When orthorhombic Pt$_3$La$_2$Si$_5$ (Ibam) is calculated with DFT-r2SCAN, the optical absorption per unit volume of a small spherical particle in water between 400 and 700 nm is 13 μm²/μm³ and the optical absorption per unit volume of a small spherical particle in water between 700 and 1350 nm is 6.1 μm²/μm³.
We ran DFT-r2SCAN on orthorhombic AlSr$_3$Sb$_3$(001) (Cmce) and found that its valence band maximum below the vacuum level is 3.7 eV.
We ran DFT-r2SCAN on a neutral missing N atom (VN) in monoclinic Zr$_7$Hf$_2$Mg$_3$Li$_{12}$N$_{18}$ (C2/m) and found that its net magnetic moment of the vacancy supercell relative to the pristine supercell is 0.00 Bohr magnetons.
We ran a test of r2SCAN+U's magnetic order (no splitting calculated) on tetragonal CrGeO$_4$ (I4$_1$md) (remark: not an altermagnet) and found that its average altermagnetic spin splitting (HSE06) is 0.000 eV.
When tetragonal CrTaP (P4/nmm) is calculated with DFT-r2SCAN, the magnitude of C$_Q$(Cr) is 18.2 MHz, the Cr NQR frequency ν$_{NQR}$ (highest line) is 9.11 MHz, the EFG V$_{zz}$ (P) is 0.32 ×10²¹ V/m² and the asymmetry parameter of the electric field gradient at P is 0.00.
When interstitial Ga ($\mathrm{Ga_{i}}$) in GaN is calculated with DFT-r2SCAN, the trap level E$_t$ − E$_v$ (3+/2+) is 1.33 eV and the trap level E$_t$ − E$_v$ (2+/1+) is 1.51 eV.
When B on Si's site next to F on O's site in HfSiO4 (I41/amd) is calculated with PBE0 (remark: the host may rearrange around F_O(-1)), the complex binding energy (positive = bound) for $\mathrm{B_{Si}}^{1-}$ + $\mathrm{F_{O}}^{1-}$ → ($\mathrm{B_{Si}}$-$\mathrm{F_{O}}$)$^{2-}$ is -0.35 eV.
When orthorhombic Cd$_2$CuSrF$_8$ (Cmmm) is calculated with MACE-MPA-0 (machine-learned potential), the G$_H$ is 19.96 GPa, the VRH-averaged elastic modulus E is 53.84 GPa, the VRH Poisson's ratio is 0.349, the aggregate compressional wave velocity V$_P$ is 4.342 km/s, the v$_t$ (polycrystal) is 2.093 km/s and the Debye temperature (elastic) is 277.8 K.
We ran HSE06 with spin-orbit coupling on rhombohedral PtSb$_2$Te$_5$ (R$\bar{3}$m) and found that its HSE06 band gap including spin–orbit coupling is 0.00 eV, its E$_{inv}$ (HSE06, negative for inverted bands) is -0.20 eV and its HSE06 topological band gap is 0.00 eV.
When trigonal RhBaAsO$_6$ (P312) is calculated with DFT-r2SCAN, the bulk/shear modulus ratio is 2.47, the compressional wave velocity is 5.58 km/s, the v$_t$ is 2.86 km/s, the mean sound velocity v$_m$ is 3.20 km/s, the T$_D$ is 393 K and the glass limit of κ$_{lat}$ is 1.1 W m-1 K-1.
When orthorhombic ZnSiN$_2$ (at 600 K) is calculated with DFT-r2SCAN, the lattice contribution to the thermal conductivity is 21 W m-1 K-1, the isotope-pure lattice thermal conductivity (LTC) is 22 W m-1 K-1, the lattice contribution to the thermal conductivity with 100 nm grains is 7.3 W m-1 K-1, the thermal diffusivity of the lattice is 6.1 mm²/s, the constant-volume volumetric heat capacity ρc_v is 3.50 MJ/(m³ K) and the heat-capacity-weighted anharmonic linewidth (% of frequency) is 1.6.
We ran DFT-r2SCAN on ScCu4Al (F-43m) and found that its smallest copper–copper separation d$_{min}$ is 2.43 Å, its NN Cu–Al separation is 2.86 Å and its NN Sc–Cu separation is 2.86 Å.
When triclinic Li$_2$Cs$_2$SiS$_4$ (P$\bar{1}$) is calculated with r2SCAN+rVV10, the effective electron mass at 18° to the a direction is 0.45 m_e, the electron effective mass in a direction tilted 14 degrees from the perpendicular to the ab plane is 0.50 m_e and the electron effective mass at 12° from the b axis is 1.2 m_e.
We ran DFT-r2SCAN on a random solid solution of Mg$_x$Ni$_{1-x}$S (x = 0.875) (Fm$\bar{3}$m) and found that its formation energy from the elements is -1.5 eV atom⁻¹.
We ran SevenNet-l3i5 (machine-learned potential) on monoclinic Zn$_6$NbZrY$_4$ (C2/m) (remark: without LO-TO splitting) and found that its highest phonon wavenumber at q = 0 (without LO–TO splitting) is 185 cm^-1.
We ran MACE-MPA-0 (machine-learned potential) on LaPt2PdSi2 (P-3m1) (remark: without LO-TO splitting) and found that its highest phonon wavenumber at q = 0 (without LO–TO splitting) is 288 cm^-1.
When Ag3Au4Al2 (C2/m) is calculated with DFT-r2SCAN, the EFG V$_{zz}$ (Al) is 2.04 ×10²¹ V/m², the asymmetry parameter of the electric field gradient at Al is 0.12, the magnitude of C$_Q$(Al) is 7.23 MHz and the Al NQR frequency ν$_{NQR}$ (highest line) is 2.16 MHz.
When Ni replacing Cu (NiCu) (site 2 of 2) in kesterite ZnCu$_2$GeS$_4$ (I$\bar{4}$) (25% Ni) is calculated with PBEsol+DMFT, the maximum dynamically screened moment of a d shell in the paramagnetic state is 0.930 Bohr magnetons and the largest instantaneous d-shell moment m$_{inst}$ is 1.038 Bohr magnetons.
We ran r2SCAN+rVV10 on Fd-3m MgSc2S4(110) on F-43m BP(110) and found that its ideal work of separation (W$_{sep}$) is 0.81 J/m^2, its closest atomic contact across the interface is 1.92 Å and its interface dipole barrier is -0.08 eV.
When monoclinic MnNbTi$_4$ (C2/m) is calculated with DFT-r2SCAN, the bulk modulus B is 145 GPa.
We ran r2SCAN+rVV10 shifted to the HSE06 gap on Rb3HoAc2Te6 (C2/m) and found that its long-wavelength limit of the optical refractive index n$_∞$ is 2.36, its high-frequency dielectric constant is 5.58, its optical constant n at 589 nm is 2.59, its double refraction at long wavelengths is 0.124, its optical anisotropy Δn (589 nm) is 0.201 and its photon energy hν at the 1 per micron onset of direct absorption is 2.87 eV.
We ran r2SCAN+rVV10 with HSE06 band edges on Se vacancy in zinc-blende CdSe (F-43m) (in the growth that favours it most) and found that its formation energy E$_f$ of the defect with charge +2 for a Fermi level at the top of the valence band is -0.34 eV, its formation energy E$_f$ of the defect with charge +1 for a Fermi level at the top of the valence band is 1.10 eV, its formation energy E$_f$ of the defect with charge 0 for a Fermi level at the top of the valence band is 1.72 eV, its formation energy E$_f$ of the defect with charge -1 for a Fermi level at the top of the valence band is 3.58 eV and its formation energy E$_f$ of the defect with charge -2 for a Fermi level at the top of the valence band is 5.65 eV.
When monoclinic Co$_2$Er$_3$Ge$_4$ (C2/m) is calculated with r2SCAN+DMFT at 600 K with a fixed double counting, paramagnetic, from the conductivity under 0.5 eV, the plasma energy from the DMFT conductivity integrated up to 0.5 eV is 3.47 eV.
When orthorhombic Cu$_4$Ge$_3$SiO$_{12}$ (Pmm2) is calculated with r2SCAN+U+rVV10, the formation energy from the elements is -1.6 eV atom⁻¹.